yttrium hafnium sulfide (Y2HfS5) [Pnma, no. 62] was studied in r2SCAN+rVV10, where its ΔE_f equals -2.21 eV atom⁻¹.
rubidium gold chloride (Rb2AuCl) [Fm-3m, no. 225] was studied in r²SCAN, where its ΔE_f equals -1.21 eV atom⁻¹.
Within r2SCAN+rVV10, calcium silver plutonium chloride (CaAgPuCl6) [P-31c, no. 163] is found to have a ΔE_f of -2.14 eV atom⁻¹.
Within PET-OMat-S (machine-learned potential), K3Rh3SeTe5 [Cm, no. 8] is found to have a ΔE_f of -0.62 eV atom⁻¹.
MgCd2SSe2 [Cm] was studied in optB86b-vdW (remark: doubtful: it includes the strain energy of another functional's geometry), where its ΔE_f equals -0.85 eV atom⁻¹.
Within r²SCAN, Mg3PdCu [Cmcm] is found to have a ΔE_f of -0.33 eV atom⁻¹.
Within r²SCAN, Sc7Al8TaF48 [P-1] is found to have a ΔE_f of -3.97 eV atom⁻¹.
MnFeTi2O6 [P1] was studied in r2SCAN+U, where its ΔE_f equals -2.72 eV atom⁻¹.
Within GGA-PBEsol, barium strontium platinum oxide (BaSrPtO3) [C2/m, no. 12] is found to have a ΔE_f of -2.08 eV atom⁻¹.
La2Ru2Sn intermetallic [C2/c, no. 15] was studied in r²SCAN, where its ΔE_f equals -0.48 eV atom⁻¹.
Within r²SCAN, As7Ba3LaNi8Si [P4mm, no. 99] is found to have a ΔE_f of -0.74 eV atom⁻¹.
Within r²SCAN, LaPt2Al2 [P4/nmm] (no spin) is found to have a ΔE_f of -1.20 eV atom⁻¹.
TaCoSi [P21/m] was studied in r²SCAN, where its ΔE_f equals -0.63 eV atom⁻¹.
Within HSE06+D3, AsBiSe3 [Pnma, no. 62] is found to have a ΔE_f of -0.24 eV atom⁻¹.
Within RPA@r2SCAN, titanium tantalum carbide (Ti3TaC) [Pm-3m, no. 221] is found to have a ΔE_f of -0.25 eV atom⁻¹.
cesium tin antimonide (Cs2SnSb2) [Ibam, no. 72] was studied in r²SCAN, where its ΔE_f equals -0.53 eV atom⁻¹.
Within r2SCAN+U, potassium magnesium iron chloride (K2MgFeCl6) [C2/m, no. 12] is found to have a ΔE_f of -1.91 eV atom⁻¹.
Within r2SCAN+U, cesium lithium plutonium bromide (CsLiPuBr6) [P-31c, no. 163] is found to have a ΔE_f of -1.75 eV atom⁻¹.
PdCuZnAl intermetallic [P4mm, no. 99] was studied in r²SCAN, where its ΔE_f equals -0.47 eV atom⁻¹.
niobium tungsten ruthenium carbide (NbW3RuC5) [P3m1, no. 156] was studied in WC (remark: doubtful: it includes the strain energy of another functional's geometry), where its ΔE_f equals -0.10 eV atom⁻¹.
barium strontium sulfide (Ba3SrS) [Pm-3m, no. 221] was studied in r2SCAN+rVV10, where its ΔE_f equals -0.90 eV atom⁻¹.
Zr2TiSnO8 [C222] was studied in HSE, where its ΔE_f equals -3.02 eV atom⁻¹.
Zr4Cu3Zn [P4/mmm] was studied in r²SCAN, where its ΔE_f equals -0.15 eV atom⁻¹.
Within MACE-MPA-0 (machine-learned potential), Pb2TiTaO6 [P4/mmm] is found to have a ΔE_f of -2.36 eV atom⁻¹.
Within OFR2, C2Mo3P [R32, no. 155] is found to have a ΔE_f of -0.20 eV atom⁻¹.
lanthanum iridium tin antimonide (LaIr2SnSb) [P4/nmm, no. 129] was studied in r²SCAN, where its ΔE_f equals -0.71 eV atom⁻¹.
Mg2Au2Ag3 intermetallic [C2/m, no. 12] was studied in GGA-PBEsol, where its ΔE_f equals -0.31 eV atom⁻¹.
Hf2ZrS2Se4 [C2/m] was studied in r2SCAN+D3(BJ), where its ΔE_f equals -1.67 eV atom⁻¹.
Within r2SCAN+rVV10, titanium niobium sulfide (TiNbS4) [P2/m, no. 10] is found to have a ΔE_f of -1.34 eV atom⁻¹.
Within r2SCAN+U, Sr2YMnO5 [P21/m] is found to have a ΔE_f of -3.04 eV atom⁻¹.
Within r2SCAN+U, AsCuFeO5 [Pnma, no. 62] is found to have a ΔE_f of -1.37 eV atom⁻¹.
copper indium antimonide (Cu3InSb) [P-6m2, no. 187] was studied in WC, where its ΔE_f equals 0.11 eV atom⁻¹.